With DFT (r2SCAN), we obtain for H2 S1 Sr2 (P-3m1, trigonal) a volume of the conventional unit cell (5 atoms) of 106.1 Å³.
Calculations on Au1 H5 Na2 (I4mm, tetragonal) with DFT-PBEsol yield a volume of the conventional unit cell (16 atoms) of 196.2 Å³.
With r2SCAN+rVV10, we obtain for S4 Ta2 Tl1 (Imm2, orthorhombic) a volume of the conventional unit cell (14 atoms) of 311.8 Å³.
Calculations on CaZr2MoIn2 (P4/mmm) with DFT-PBEsol yield a volume of the conventional unit cell (6 atoms) of 132.1 Å³.
Calculations on MgAg2Te2 (P-3m1) with PET-OMAD-S (machine-learned potential) yield a volume of the conventional unit cell of 121.7 Å³ and a number of atoms in the cell of 5.
Calculations on Ba1 Sb2 Zn1 (P4/nmm, tetragonal) with optB88-vdW yield a volume of the conventional unit cell of 252.2 Å³, a number of atoms in the cell of 8 and a volume per atom of 31.52 Å³.
With DFT (r2SCAN), we obtain for Al1 B2 Fe5 W2 (P4/mbm, tetragonal) a volume of the conventional unit cell of 208.6 Å³, a number of formula units Z of 2 and a volume per atom of 10.43 Å³.
With DFT-PBEsol, we obtain for Ge2 Pd1 Pt1 Zr2 (Pmc21, orthorhombic) a volume of the conventional unit cell of 201.0 Å³ and a number of atoms in the cell of 12.
Calculations on Li3Cd (I4/mmm) with DFT (r2SCAN) yield a volume of the conventional unit cell (Z = 2) of 146.9 Å³.
Calculations on BaCaPt (P4/nmm) with DFT-PBEsol yield a volume of the conventional unit cell of 179.2 Å³ and a number of formula units Z of 2.
With DFT (r2SCAN), we obtain for Ni1 Pr1 Si1 (P4/nmm, tetragonal) a volume of the conventional unit cell (6 atoms) of 114.2 Å³ and a volume per atom of 19.04 Å³.
With DFT (LDA), we obtain for B3AlP3As (Pmm2) a volume of the conventional unit cell (8 atoms) of 109.3 Å³.
Calculations on N2 Nb1 Ta1 (Pmm2, orthorhombic) with r2SCAN+SOC yield a volume of the conventional unit cell (4 atoms) of 43.26 Å³ and a volume per atom of 10.81 Å³.
Calculations on Ag1 Pd2 Pt2 Sr1 (Imm2, orthorhombic) with DFT-PBEsol yield a volume of the conventional unit cell of 215.5 Å³ and a number of atoms in the cell of 12.
With r2SCAN+rVV10, we obtain for Tb(OH)2Br (P21/m) a volume of the conventional unit cell (Z = 2) of 149.5 Å³ and a volume per atom of 12.46 Å³.
Calculations on chalcopyrite BeSiP2 with LAK yield a volume of the conventional unit cell of 270.7 Å³, a number of atoms in the cell of 16 and a volume per atom of 16.92 Å³.
Calculations on Al2 Ga1 In1 Sb4 (Cm, monoclinic) with DFT (LDA) yield a volume of the conventional unit cell (16 atoms) of 477.7 Å³.
Calculations on MnP-type NiSi (Pnma) with PET-OMat-S (machine-learned potential) yield a volume of the conventional unit cell of 96.93 Å³ and a number of formula units Z of 4.
Calculations on Hf1 Se4 Sn1 (Cmmm, orthorhombic) with MACE-MPA-0 (machine-learned potential) yield a volume of the conventional unit cell (12 atoms) of 324.9 Å³.
Calculations on Al1 Ga7 P8 (F-43m, cubic) with DFT (r2SCAN) yield a volume of the conventional unit cell of 1297 Å³ and a number of atoms in the cell of 64.
Calculations on Co1 Pt2 Ru1 Si4 (Pm, monoclinic) with PET-OMat-S (machine-learned potential) yield a volume of the conventional unit cell of 112.4 Å³ and a number of formula units Z of 1.
Calculations on Al2 Rh1 Sc1 (Cmcm, orthorhombic) with DFT-PBEsol yield a volume of the conventional unit cell of 268.2 Å³ and a number of atoms in the cell of 16.
Calculations on Mg3 Zr2 (R-3m, rhombohedral) with rVV10 yield a volume of the conventional unit cell (hexagonal axes) of 349.4 Å³ and a number of atoms in the cell of 15.
With MS1, we obtain for Nb4 Si4 Ta1 Ti1 (P4/m, tetragonal) a volume of the conventional unit cell of 155.8 Å³ and a number of formula units Z of 1.
With DFT-PBE, we obtain for Ga2 In1 P3 (P3m1, trigonal) a volume of the conventional unit cell of 136.2 Å³ and a number of atoms in the cell of 6.
With DFT-PBEsol, we obtain for MgTiO3 (R-3c) a volume of the conventional unit cell (hexagonal axes) of 305.5 Å³ and a number of formula units Z of 6.
Calculations on Ca1 N4 Sc3 (Pm-3m, cubic) with DFT (r2SCAN) yield a volume of the conventional unit cell (Z = 1) of 96.80 Å³ and a volume per atom of 12.10 Å³.
Calculations on Cu1 Mo2 Pt1 (P4mm, tetragonal) with PET-OMat-S (machine-learned potential) yield a volume of the conventional unit cell of 59.60 Å³ and a number of atoms in the cell of 4.
Calculations on As1 Pd1 Te1 (P213, cubic) with DFT (r2SCAN) yield a volume of the conventional unit cell of 258.4 Å³ and a number of formula units Z of 4.
With rev-vdW-DF2, we obtain for FeC6Si2N6 (P-3m1) a volume of the conventional unit cell (Z = 1) of 230.6 Å³.
Calculations on Bi2 O1 Sc4 (I4/mmm, tetragonal) with DFT (r2SCAN) yield a volume of the conventional unit cell of 295.3 Å³ and a number of formula units Z of 2.
Calculations on Fe1 Ga1 (Pm-3m, cubic) with DFT (LDA) yield a volume of the conventional unit cell (Z = 1) of 22.45 Å³.